Computed values

- Ba₂CaTaSe₆ (barium calcium tantalum selenide) (C2/m): GGA-PBEsol θ_D from the mean sound velocity 192.2 K
- TaW₂ReP₄ (tantalum tungsten rhenium phosphide) (C2): r2SCAN meta-GGA EPC constant λ 0.386, mean free path of electrons at 300 K 6.703 nm
- laurionite-type lead hydroxyiodide: r2SCAN meta-GGA electric field gradient V_zz at Pb -13.3 ×10²¹ V/m², η of the EFG at Pb 0.77, electric field gradient V_zz at O 10.4 ×10²¹ V/m², η of the EFG at O 0.06, O quadrupolar coupling magnitude 6.46 MHz, highest nuclear quadrupole resonance frequency of oxygen 1.94 MHz
- Hf7TiO16 (P1), F on O's site, site 1a at 0.35 0.71 0.39, in the growth that favours it most: r2SCAN with HSE06 band edges (remark: further charges may be stable) ΔE_f(q = +1) with the Fermi energy at the VBM -3.34 eV
- MnGe₂O₆ (P4₂/mnm): r2SCAN+U bulk modulus B 251 GPa
- In₃GaF₆ (indium gallium fluoride) (Fmmm), hole-type charge carriers: HSE06 + SOC absolute Seebeck coefficient S(T = 900 K) at doping level N = 1e+18 cm⁻³ 688 μV K⁻¹, absolute Seebeck coefficient S(T = 900 K) at doping level N = 1e+19 cm⁻³ 490 μV K⁻¹, absolute Seebeck coefficient S(T = 900 K) at doping level N = 1e+20 cm⁻³ 294 μV K⁻¹, absolute Seebeck coefficient S(T = 900 K) at doping level N = 1e+21 cm⁻³ 123 μV K⁻¹
- SrSc7Se4S4 (Pmmm), (001) surface: r2SCAN meta-GGA surface energy σ 0.56 J/m²
- Rb2SnI6 (Fm-3m): r2SCAN+rVV10 shifted to the HSE06 gap long-wavelength index of refraction 2.18, clamped-ion dielectric permittivity ε(∞) 4.77, 589 nm refractive index 2.21, optical absorption edge at 1 μm⁻¹ (direct transitions only) 1.26 eV, calculated blueshift of the absorption onset from the bandgap 0.58 eV, optical absorption edge at 10 μm⁻¹ (direct transitions only) 2.23 eV